crystal	symmetry	theory	result
Ni<sub>12</sub>ZnGe<sub>3</sub>	P4/mmm	r²SCAN	volume of the conventional unit cell (16 atoms) 176.6 Å³; volume per atom 11.04 Å³
Pd<sub>2</sub>InSi	Pmmn	r²SCAN	unit-cell volume 139.6 Å³; number of atoms in the cell 8